La<sub>3</sub>YSc<sub>2</sub>O<sub>9</sub> (Cm, no. 8), F-on-O substitution (site 3 of 9), 1 in 27 by DFT (PBEsol) → cell spin magnetic moment 1 μ_B, maximum site-projected spin moment 0.043 μ_B
K2VCl3F (Immm), S substituting for Cl (next to 1 V), 1 in 15 by r2SCAN+D3(BJ)-ATM (remark: not the ground state) → cell spin magnetic moment 14 μ_B, maximum site-projected spin moment 2.376 μ_B
ordered Hf<sub>0.25</sub>Ti<sub>0.75</sub>O<sub>2</sub> (Immm, no. 71), F-on-O substitution (site 2 of 3), 1 in 32 by DFT (PBEsol) (remark: doubtful: the moment doesn't fit the electron count, so bands are partly filled on this k-mesh) → cell spin magnetic moment 0.796 μ_B, maximum site-projected spin moment 0.080 μ_B
La<sub>3</sub>YO<sub>6</sub> (R-3, no. 148), Zr-on-La substitution, 1 in 12 by DFT (PBEsol) → cell spin magnetic moment 1 μ_B, maximum site-projected spin moment 0.057 μ_B
VMoO<sub>5</sub> (P4/n, no. 85), F-on-O substitution (1-fold site), 10% F by AK13 → cell spin magnetic moment 3 μ_B, maximum site-projected spin moment 1.922 μ_B
Sc<sub>3</sub>AlO<sub>6</sub> (Cmc2<sub>1</sub>, no. 36), Cl-on-O substitution (site 2 of 4), 1 in 24 by r2SCAN meta-GGA → cell spin magnetic moment 1 μ_B, maximum site-projected spin moment 0.133 μ_B
monoclinic Ba<sub>2</sub>BiTaO<sub>6</sub>, Nb-on-Bi substitution, 1 in 4 by r2SCAN meta-GGA → cell spin magnetic moment 2 μ_B
ilmenite-type ZnSiO3 (R-3), B substituting for Si, 1 in 8 by DFT (PBEsol) → cell spin magnetic moment 1 μ_B, maximum site-projected spin moment 0.182 μ_B
K<sub>2</sub>BaCuN<sub>6</sub>O<sub>12</sub> (Fmmm, no. 69), neutral Ba antisite on the K site, 44-atom cell by r2SCAN meta-GGA → cell spin magnetic moment 1 μ_B, maximum site-projected spin moment 0.320 μ_B
CuSiO<sub>3</sub> (P2<sub>1</sub>/m, no. 11), Re-on-Cu substitution, 1 in 6 by DFT-LDA (remark: not the ground state; doubtful: the moment doesn't fit the electron count, so bands are partly filled on this k-mesh) → cell spin magnetic moment 4.332 μ_B, maximum site-projected spin moment 2.917 μ_B
CrGa<sub>2</sub>AlO<sub>6</sub> (R3, no. 146), neutral vacancy on the Ga sublattice (site 2 of 2), 40-atom cell by r2SCAN+rVV10 → cell spin magnetic moment 9 μ_B, maximum site-projected spin moment 2.168 μ_B
tetragonal SrMoO<sub>4</sub>, Sc-on-Mo substitution, 1 in 4 by PBEsol+SOC → cell spin magnetic moment 3 μ_B, maximum site-projected spin moment 0.523 μ_B, maximum on-site orbital magnetic moment (absolute value) 0.004 μ_B
Hf<sub>4</sub>ZrS<sub>4</sub>Se<sub>6</sub>, Sb-on-Se substitution (site 4 of 6) in a sheet, 8.33% Sb by r2SCAN meta-GGA (remark: doubtful) → cell spin magnetic moment 0.333 μ_B, maximum site-projected spin moment 0.101 μ_B
Cd<sub>4</sub>Zn<sub>4</sub>Se<sub>7</sub>Te (Pm, no. 6), Au-on-Zn substitution (site 4 of 4), 1 in 8 by r2SCAN+D4 (remark: doubtful: the moment doesn't fit the electron count, so bands are partly filled on this k-mesh) → cell spin magnetic moment 0.716 μ_B, maximum site-projected spin moment 0.156 μ_B